First-principles data

With DFT (r2SCAN), we obtain for Sr3GaTi2O9 [P-3m1] an abs(CQ) for Ti of 0.635 MHz and a highest Ti NQR frequency of 0.136 MHz.

Calculations on monoclinic CdMnBr4 [P2/m, No. 10] with hybrid DFT (HSE06) yield a calculated minimum vertical gap between the valence and conduction bands of 3.94 eV.

Calculations on tetragonal CoS [P4/m, No. 83] with r2SCAN shifted to the HSE06 gap yield a long-wavelength refractive index of 2.69, a high-frequency dielectric constant of 7.25, a real part of the complex refractive index at 589 nm of 3.17, a long-wavelength Δn of 0.093, an optical anisotropy Δn (589 nm) of 0.101 and a direct-transition absorption onset at α = 1 × 10⁴ cm⁻¹ of 2.55 eV.

Calculations on monoclinic BiP2O7 [P2_1, No. 4] with DFT (r2SCAN) yield a number of electrons in occupied 2p states per O atom of 5.0 and a centre of gravity of the occupied O 2p states with respect to the Fermi energy of -3.57 eV.

Calculations on (TiO2)0.475(Nb2O5)0.137(PbO)0.275(La2O3)0.112 glass with r2SCAN+rVV10 (remark: a learned potential made the glass) yield a density ρ of 5.612 g/cm3, a tensile modulus of 70.233 GPa, a mean number of nearest neighbours around a cation of 5.807, an average bond length of 2.190 Å and a formation energy of -2.991 eV/atom.

Calculations on tetragonal Sr2SbH [P4/nmm, No. 129] with WC yield a direction-averaged hole mass mh (harmonic mean) of 0.516 m₀.

With hybrid DFT (HSE06), we obtain for RbO2Cl [Cmcm] (on the lattice of KO2Cl) a calculated band gap of 4.03 eV.

With DFT (r2SCAN), we obtain for bcc Fe [Im-3m, No. 229] (temp. 300 K) a Λ_median of heat-carrying phonons of 61 nm, a κ-weighted median phonon speed of 2.9 km s⁻¹ and a median heat-carrier lifetime of 14 ps.

With r2SCAN+rVV10, we obtain for chalcopyrite ZnGeSb2 [I-42d] (at 600 K) a frequency below which phonons contribute 50% of κL of 36 cm-1 and a frequency below which phonons contribute 90% of κL of 81 cm-1.

Calculations on monoclinic K3SnSe3 [P2_1/c, No. 14] with r2SCAN+rVV10 yield a K/G of 1.79, a compressional wave velocity of 3.23 km s⁻¹, a shear wave velocity of 1.83 km s⁻¹, a mean sound speed of 2.04 km s⁻¹, a Debye characteristic temperature of 189 K and an amorphous limit of the lattice thermal conductivity of 0.37 W m⁻¹ K⁻¹.

Calculations on tetragonal FePt6Cu2 [P4_2/mnm, No. 136] with DFT (r2SCAN) yield an atomic volume of 14.2 Å³ per atom.

With hybrid DFT (HSE06), we obtain for AlBP2 [R3m] (-1% uniaxial strain along [0001]) a calculated band gap of 1.42 eV.